HfTi₂C₂N (P-3m1, trigonal) was studied in PET-OMat-S (machine-learned potential), where its cell volume V equals 64.74 Å³ and its number of formula units Z equals 1.
ordered Rb₂S₀.₅Se₀.₅ (P4/mmm, tetragonal) was studied in r2SCAN+D3(BJ), where its cell volume V equals 241.4 Å³ and its number of atoms in the cell equals 6.
Within r2SCAN, NiAs-type nickel monotelluride is found to have a cell volume V (Z = 2) of 73.01 Å³.
Ag2CuAsS4 (Fmm2) was studied in MACE-MPA-0 (machine-learned potential), where its cell volume V (Z = 4) equals 691.9 Å³ and its volume per atom equals 21.62 Å³.
MgF₂·5H₂O (Pbcn, orthorhombic) was studied in r2SCAN+D3, where its cell volume V (72 atoms) equals 588.2 Å³.
Ba₂Ir₂Al₇In (P2/m, monoclinic) was studied in HSE06, where its cell volume V equals 263.7 Å³ and its number of formula units Z equals 1.
Within PBE+D3(BJ), Ga₂Al₄P₃Sb₃ (Pm, monoclinic) is found to have a cell volume V of 292.1 Å³, a number of formula units Z of 1 and a volume per atom of 24.35 Å³.
BiAs₃O₉ (P-3m1, trigonal) was studied in r2SCAN, where its cell volume V equals 316.2 Å³, its number of formula units Z equals 2 and its volume per atom equals 12.16 Å³.
Within r2SCAN, LaYCu₃ (Cmcm, orthorhombic) is found to have a cell volume V (Z = 4) of 421.2 Å³.
Within r2SCANh, Ag14BiIn7Ga6O28 (P-3) is found to have a cell volume V of 763.8 Å³ and a number of atoms in the cell of 56.
Within PET-OMat-S (machine-learned potential), HgS (mercury(II) sulfide) (P4₂/mnm, tetragonal) is found to have a cell volume V of 227.3 Å³, a number of formula units Z of 4 and a volume per atom of 28.41 Å³.
Within r2SCAN+D3, Cs₅P₅Se₁₂ (P-4, tetragonal) is found to have a cell volume V (Z = 2) of 1461 Å³.
TiCu2Al (Fm-3m) was studied in r2SCAN, where its cell volume V equals 213.9 Å³, its number of atoms in the cell equals 16 and its volume per atom equals 13.37 Å³.
Within EAM (force field), FeCo2Ni2 (I4/mmm) is found to have a cell volume V (10 atoms) of 111.2 Å³.
Within SOGGA, RbErS2 (R-3m) (remark: doubtful: the cell may not be fully relaxed) is found to have a cell volume V (hexagonal axes) of 311.5 Å³ and a number of atoms in the cell of 12.
Within MACE-MPA-0 (machine-learned potential), AgCu₄ (P4₂/m, tetragonal) is found to have a cell volume V of 266.0 Å³ and a number of atoms in the cell of 20.
Within r2SCAN, Sc₃MoMn₈ (P1, triclinic) is found to have a cell volume V of 192.1 Å³ and a number of formula units Z of 1.
NiFeS₄ (P2₁/c, monoclinic) was studied in PBE, where its cell volume V equals 168.6 Å³ and its number of atoms in the cell equals 12.
Cs2NaInSb2 (Ibam) was studied in r2SCAN+rVV10, where its cell volume V equals 925.2 Å³ and its number of atoms in the cell equals 24.
Within PBEsol, Ga₇N₃As₄ (R3, rhombohedral) is found to have a cell volume V (hexagonal axes, 42 atoms) of 709.7 Å³ and a volume per atom of 16.90 Å³.
Within AM05, BaPdZnIn (R3m, rhombohedral) is found to have a cell volume V (hexagonal axes) of 313.6 Å³, a number of atoms in the cell of 12 and a volume per atom of 26.13 Å³.
LaW4O12 (Im-3m) was studied in r2SCAN, where its cell volume V (Z = 2) equals 458.3 Å³.
UB₂C (Pmma, orthorhombic) was studied in r2SCAN, where its cell volume V (Z = 2) equals 85.67 Å³.
Pd2AgAuZn (Cmcm) was studied in HSE06, where its cell volume V (Z = 4) equals 313.6 Å³.